Task: estimate the DFT-PBEsol result for Nb7Co6 (R-3m) (-1% uniaxial strain along [1-100]).
Answer: theoretical band-gap energy 0.00 eV

Q: What does DFT-PBEsol give for S incorporated on the Se sublattice (S_Se) in zirconium lead selenide (Zr5Pb3Se) (P63/mcm, no. 193) (1 in every 4 substituted)?
A: The substitution energy E_sub is -0.87 eV.

Task: estimate the DFT-r2SCAN result for gadolinium copper oxide (GdCu2O4) (C2/c, no. 15).
Answer: pressure derivative of the band gap -4.6 meV/GPa, theoretical derivative of the band gap with respect to ln V 0.77 eV, theoretical dE_g^dir/d ln V 0.56 eV, d ln M/d ln V 0.04 and incompressibility K 167 GPa

Q: What does DFT-r2SCAN give for Rb2Zn5P4 (Cmcm)?
A: The energy above hull (E_hull) is 7 meV per atom, the cohesive energy Ec is 2.48 eV/atom and the mass density is 4.67 g cm⁻³.

Task: estimate the MACE-MPA-0 (machine-learned potential) result for La6LuScO2 (Fm-3m) (remark: without LO-TO splitting).
Answer: highest optical phonon frequency at Γ 270 cm⁻¹

Q: What does DFT-r2SCAN give for CaCu4Ag8 (I4/mmm)?
A: The 450 nm reflectance is 56 %, the 550 nm reflectance is 73 %, the 633 nm reflectance is 85 % and the 650 nm reflectance is 86 %.

Task: estimate the DFT-r2SCAN result for a (011)-oriented surface of Gd2Zn(SO4)2(TeO3)2 (P-1, no. 2) (O-terminated, with half a layer of S2O2, O, O and Gd beneath).
Answer: position of filled surface states above the valence band edge 0.82 eV and direction-averaged surface stress (tensile positive) 0.6 N/m

Task: estimate the DFT-r2SCAN result for hafnium rhodium platinum boride (Hf2Rh4Pt2B) (I4/mmm, no. 139).
Answer: unscreened Drude plasma frequency ħω_p 3.18 eV, minimum unscreened ħω_p over polarizations 3.06 eV, solar energy absorption of an opaque layer 47 %, visible light transmittance of a 10 nm film 20 %, hyperbolic window width 0.00 eV and average interband ε₂ between 800 and 2500 nm 22

Q: What does DFT-HSE06 give for tantalum niobium boride (TaNbB4) (Immm, no. 71) (remark: doubtful: it includes the strain energy of another functional's geometry)?
A: The total-energy difference E − E(ordered P6/mmm) is -1.418 meV per atom.

Q: What does DFT-r2SCAN give for tantalum manganese aluminum carbide (Ta3MnAl2C) (Fd-3m, no. 227)?
A: The ωp is 2.04 eV, the vF,rms is 3.01 ×10⁵ m/s, the ρλ is 38.6 ×10⁻¹⁶ Ω m² and the transport spin polarisation is 3 %.

Q: What does r2SCAN+rVV10 with HSE06 band edges give for copper indium sulfide (110) (I-42d)/zinc germanium phosphide (110) (I-42d) (remark: not checked against measurements)?
A: The barrier height for holes going from CuInS2 to ZnGeP2 is -0.23 eV and the barrier height for electrons going from ZnGeP2 to CuInS2 is -0.91 eV.

Q: What does r2SCAN+rVV10 give for cesium sodium zinc bromide (CsNaZn2Br6) (C2/c, no. 15)?
A: The mean Bader basin volume V_Bader of Cs is 40.4 Å^3, the mean Bader basin volume V_Bader of Na is 9.6 Å^3, the mean Bader basin volume V_Bader of Zn is 14.1 Å^3 and the mean Bader basin volume V_Bader of Br is 41.1 Å^3.

Q: What does DFT-r2SCAN give for a (111)-oriented surface of C15 YRh2 (terminated by half a layer of Rh, with Y beneath)?
A: The WF is 2.96 eV.

Task: estimate the DFT-HSE06 result for sodium silver bromide (Na2AgBr3) (Immm, no. 71).
Answer: theoretical band-gap energy 3.53 eV

Task: estimate the DFT-r2SCAN result for LaMg4O(BO3)3 (Cm, no. 8).
Answer: mean atomic volume 10.6 Å^3/atom

Q: What does r2SCAN+D4 give for RbO2Cl (Cmcm, no. 63)?
A: The lowest zone-centre optic mode frequency (negative when imaginary) is 26.53 cm⁻¹, the relative permittivity εr (electronic contribution, averaged over directions) is 2.485 and the directionally averaged long-wavelength refractive index is 1.576.

Task: estimate the DFT-r2SCAN result for MgZnSeS (P1, no. 1) (remark: without LO-TO splitting).
Answer: highest optical phonon frequency at Γ 353 cm⁻¹

Task: estimate the DFT-r2SCAN result for CaCuAuP (P4/nmm).
Answer: electric field gradient Vzz at Ca 0.10 ×10²¹ V/m², calcium electric field gradient (EFG) asymmetry parameter 0.00, absolute value of the nuclear quadrupole coupling constant of calcium 0.094 MHz, maximum calcium nuclear quadrupole resonance (NQR) frequency 0.020 MHz, electric field gradient Vzz at Cu 1.46 ×10²¹ V/m² and copper electric field gradient (EFG) asymmetry parameter 0.00

Task: estimate the r2SCAN+U+rVV10 shifted to the HSE06 gap result for Co(H2SeO3)2Cl2·2H2O (P21/c).
Answer: long-wavelength limit of the optical refractive index n∞ 1.77, high-frequency dielectric constant 3.14, refractive index n (λ = 589 nm) 1.80, static electronic birefringence 0.105, birefringence at 589 nm 0.121 and Abbe number 36

Q: What does DFT-r2SCAN give for magnesium copper silicide (Mg6Cu16Si7) (Fm-3m, no. 225)?
A: The highest phonon energy ħω_max is 51 meV.

Task: estimate the DFT-r2SCAN result for strontium nickel phosphide (SrNiP) (P213, no. 198) (remark: metallic, and in good metals electrons carry most of the heat).
Answer: B/G 2.23, longitudinal sound velocity 5.15 km s⁻¹, sound velocity vT (shear mode) 2.73 km s⁻¹, average acoustic velocity 3.05 km s⁻¹, Debye characteristic temperature 337 K and amorphous limit of the lattice thermal conductivity 0.82 W/m·K

Q: What does DFT (LDA) give for intermetallic Hf2RuRh (Fm-3m, no. 225) (cell parameters taken from Ti2RuRh)?
A: The density of states N(E) averaged over approximately EF ± 0.2 eV is 0.626 states/eV per atom and the ⟨vF⟩ is 4.672 10⁵ m/s.

Task: estimate the r2SCAN+SOC result for SbTeSe (C2/m, no. 12) (remark: The undoped crystal's own electrons and holes change the coefficient by 10 μV/K or more up to 10¹⁹ per cm³ at 300 K, up to 10²⁰ at 600 K and up to 10²⁰ at 900 K, and the second set's often at heavier doping and lower temperature too. Those values, of which some even have their sign reversed, hang on the overlap, and on giving electrons and holes the same relaxation time. r2SCAN can close a real gap. HSE06 gives these bands a gap of 0.21 eV).
Answer: intrinsic Seebeck coefficient along the direction of highest electrical conductivity at room temperature -72 μV K⁻¹, intrinsic Seebeck coefficient along the direction of highest electrical conductivity at 600 K -88 μV K⁻¹, intrinsic Seebeck coefficient along the direction of highest electrical conductivity at 900 K -119 μV K⁻¹, undoped Seebeck coefficient along the second-best conducting direction at room temperature 152 μV K⁻¹, undoped Seebeck coefficient along the second-best conducting direction at 600 K 161 μV K⁻¹ and undoped Seebeck coefficient along the second-best conducting direction at 900 K 135 μV K⁻¹

Task: estimate the r2SCAN+SOC result for electrons in the conduction band of calcium yttrium bismuth oxide (Ca2YBiO6) (R3, no. 146).
Answer: Seebeck coefficient at room temperature and a carrier concentration of 1e+18 cm⁻³ -464 μV K⁻¹, Seebeck coefficient at room temperature and a carrier concentration of 1e+19 cm⁻³ -272 μV K⁻¹, Seebeck coefficient at room temperature and a carrier concentration of 1e+20 cm⁻³ -137 μV K⁻¹ and Seebeck coefficient at room temperature and a carrier concentration of 1e+21 cm⁻³ -70 μV K⁻¹

Q: What does DFT-r2SCAN give for intermetallic Pd5Pt4Au (P4/mmm, no. 123)?
A: The modulus of the Pd atomic spin moment with SO coupling is 0.00 μB, the modulus of the Pt atomic spin moment with SO coupling is 0.00 μB and the total spin magnetic moment with spin-orbit coupling is 0.00 μB per formula unit.

Task: estimate the r2SCAN+U shifted to the HSE06 gap result for W2O2(PO4)(P2O7) (P-1, no. 2).
Answer: long-wavelength limit of the optical refractive index n∞ 1.84, high-frequency dielectric constant 3.37, refractive index n (λ = 589 nm) 1.90, static electronic birefringence 0.110, birefringence at 589 nm 0.119 and E_onset (direct absorption, α = 1/μm) 1.11 eV

Task: estimate the BLYP result for a (101)-oriented surface of intermetallic PuIn (P4/mmm, no. 123) (t_film = 10.5 Å).
Answer: theoretical band-gap energy 0.00 eV

Task: estimate the r2SCAN+rVV10 result for lanthanum yttrium antimonide (LaYSb) (I4/mmm, no. 139).
Answer: Sb 5s orbital occupancy per atom 1.5, occupied Sb 5s band center relative to the Fermi level -9.68 eV, Sb 5p orbital occupancy per atom 3.7 and occupied Sb 5p band center relative to the Fermi level -2.95 eV

Task: estimate the DFT-r2SCAN result for intermetallic SmZnTl (P63/mmc, no. 194).
Answer: CIE L* 74, CIE 1976 a* coordinate 4, yellowness (b*) 1 and metric chroma C*ab 4

Q: What does DFT-r2SCAN give for intermetallic SrAgAu2Al (I-4m2, no. 119)?
A: The G is 12.2 GPa, the Young's modulus E is 34.7 GPa, the lateral contraction ratio ν is 0.42, the mass density is 9.21 g cm⁻³, the incompressibility K is 73.4 GPa and the universal anisotropy is 0.48.

Q: What does DFT-r2SCAN give for intermetallic YPd2In (P63/mmc, no. 194)?
A: The hyperbolic window width is 0.00 eV and the average interband ε₂ between 800 and 2500 nm is 25.

Q: What does r2SCAN+rVV10 give for C2H6ClN5 (P212121, no. 19)?
A: The E_form is -0.02 eV/atom.